First-principles data

Crystal; Space group; Case; Theory; Result
monoclinic Ra2GdAg5S6; C2/m, monoclinic; -; DFT (r2SCAN); E(VB) − E(VB−1) in the spin channel of the valence-band maximum 0.27 eV
AlF3; Cmcm; Si on Al's site, site 8d at 0.25 0.25 0; r2SCAN with HSE06 band edges; "ZPL for capture of a valence-band hole (initial charge state -1) 8.15 eV; reorganisation energy λ for hole capture by a centre of charge -1 2.74 eV; ⟨ħω⟩ (h⁺ capture, initial q = -1) 61 meV; lower limit on the Huang–Rhys factor for hole capture by a center of charge -1 45.0; crossing-point barrier for nonradiative multiphonon hole capture by the center in charge state -1 2.67 eV; peak emission energy E_em for hole capture at charge -1 (if radiative) 5.41 eV"
tetragonal Ti4NbN5; I4/m, tetragonal; (310) surface plane; DFT (r2SCAN); surface energy 1.46 J/m^2
monoclinic Ta3Rh7; C2/m, monoclinic; -; DFT (r2SCAN); DOS(E_F) 0.66 per eV per atom
hexagonal Bi2Si3O9; P63/m, hexagonal; As_Si center, in the growth environment that most promotes this defect; r2SCAN with HSE06 band edges; ΔH_f (E_F = E_VBM + E_g/2) 0.88 eV
tetragonal Mg2CdZnO4; I-42m, tetragonal; conduction electrons; r2SCAN + spin-orbit coupling; "absolute Seebeck coefficient S(T = 300 K) at doping level N = 1e+18 cm⁻³ -330 μV/K; absolute Seebeck coefficient S(T = 300 K) at doping level N = 1e+19 cm⁻³ -149 μV/K; absolute Seebeck coefficient S(T = 300 K) at doping level N = 1e+20 cm⁻³ -41 μV/K"
monoclinic CrTe5; P2/m, monoclinic; -; r2SCAN+rVV10; "exfoliation energy 23.4 meV/Å²; E_exf 116 meV per atom; rigid-layer exfoliation energy 28.9 meV/Å²; Fermi-level DOS of the isolated layer 0.38 per eV per atom; monolayer work function 5.27 eV"
hexagonal SrAuGe; P-6m2, hexagonal; -; DFT (r2SCAN); "CIELAB lightness 76; redness (a*) -4; CIE b* -2; colour coordinate C* (CIELAB) 4"
monoclinic SnSiS3; P21/c, monoclinic; -; r2SCAN+rVV10; "hole DOS effective mass 1.7 m_0; effective density of states in the valence band at 300 K 5.6e+19 per cm³; splitting of the top two valence bands 0.02 eV"
full-Heusler Ru2MnSn; -; -; DFT (r2SCAN); DOS(E_F) 0.61 per eV per atom
orthorhombic IrVTe4; Pmn21, orthorhombic; -; r2SCAN+rVV10; "mean Bader basin volume V_Bader of Ir 19.5 Å3; mean Bader basin volume V_Bader of V 11.1 Å3; mean Bader basin volume V_Bader of Te 30.6 Å3"
monoclinic RbLaMnWO6; P21, monoclinic; -; hybrid DFT (HSE06); magnitude of the largest Mn magnetic moment within atomic spheres 4.21 μB